* TaHf$_3$B$_4$ in Pm: r2SCAN computed E$_g$ 0.00 eV
* K3IF8 in I4/mmm: r2SCAN computed E$_g$ 4.61 eV
* Nb$_5$Te$_8$ in P312: HSE06 computed E$_g$ 0.00 eV
* ScGeTe$_4$ in Cmc2$_1$: HSE06+D3 computed E$_g$ 0.00 eV
* Sr2EuPaO6 in C2/m: HSE06 computed E$_g$ 3.39 eV
* IrCa$_2$K$_2$O$_6$ in C2/m: HSE06 computed E$_g$ 2.44 eV
* In$_7$Pt$_3$ in Im-3m: r2SCAN computed E$_g$ 0.00 eV
* C$_{14}$H$_{16}$N$_8$O$_4$Pt in P-1: HSE06 computed E$_g$ 3.38 eV
* Nb2O5 in Pmmn: DD-r2SCANH computed E$_g$ 4.45 eV [observed: Nb2O5 (phase not stated): band gap = 3.49 eV]
* C$_4$H$_5$N$_3$O$_2$ in P1: RS-DDH computed E$_g$ 4.70 eV
* Cu3Pt2Ag4 in Fmm2: PBEsol computed E$_g$ 0.00 eV
* ZnSn$_2$Mg$_3$O$_6$ in P4mm: r2SCAN computed E$_g$ 1.81 eV
* CuPdSe2 in C2/m: r2SCAN+rVV10 computed E$_g$ 0.00 eV
* Ag$_4$Au, (10-11) surface slab, about 10 Å thick ({733} on the underlying cubic axes), with Li for the outermost Ag: HSE06 computed E$_g$ 0.00 eV
* Co$_3$P$_4$ in Immm: PBEsol+DMFT computed E$_g$ 0.00 eV
* dolomite MgCaC$_2$O$_6$ in R-3, +1% uniaxial strain along [0001]: DD-RSH-CAM computed E$_g$ 10.16 eV
* Ca2GeS4 in Pnma: HSE06 computed E$_g$ 3.71 eV
* ordered Ga$_{0.875}$Al$_{0.125}$N in R3m: HSE06 computed E$_g$ 3.19 eV
* (010) ZrCa$_2$O$_4$ surface in Pbam, 4.9 Å film: WC computed E$_g$ 3.58 eV
* BiInNa$_2$Br$_6$ in R3: rSCAN computed E$_g$ 2.57 eV
* Pd5AgTe in P4/mmm: r2SCAN computed E$_g$ 0.00 eV
* Nb$_2$LaRb$_2$O$_7$Cl in P4/mmm: PBE0 computed E$_g$ 3.80 eV
* KFeS$_2$O$_9$ in P2$_1$/m: HSE06 computed E$_g$ 2.77 eV
* IrEu$_2$H$_5$ in I4mm: HSE06 computed E$_g$ 0.89 eV